Computed values

1. C18H16N2S2 (No. 2): r²SCAN+rVV10 conventional cell volume 712.1 Å³, number of atoms in the cell 76, volume per atom 9.370 Å³
2. Zn2Rh3 (No. 166): r2SCAN meta-GGA conventional cell volume (hexagonal axes) 207.7 Å³, number of atoms in the cell 15
3. Sb2SeO6 (No. 68): r2SCAN meta-GGA conventional cell volume (Z = 4) 471.9 Å³, volume per atom 13.11 Å³
4. Ru2BiTiO6 (No. 146): PET-OMat-S (machine-learned potential) conventional cell volume (hexagonal axes) 360.8 Å³, number of atoms in the cell 30